DFT results

| crystal | space group | case | functional | formation energy [eV atom⁻¹] |
|---|---|---|---|---|
| hP12-WB2 | P63/mmc | - | DFT-LDA | -0.38 |
| Sm16WZn7Sb32 | I-42m | - | r²SCAN+rVV10 | -0.81 |
| Zr2FeGa8 | P4/mmm | - | r²SCAN | -0.39 |
| NaNi(SO4)F·2H2O | P21/m | - | r²SCAN+U | -1.59 |
| C12H9Cl5FeN3P3 | P21/m | - | r²SCAN+rVV10 | -0.14 |
| Rh2Si3S3 | R-3 | - | r²SCAN | -0.72 |
| Sr4Nb4O11N | P4/m | no spin | r²SCAN | -2.98 |
| ZrNiIrSn | F-43m | - | r²SCAN | -0.55 |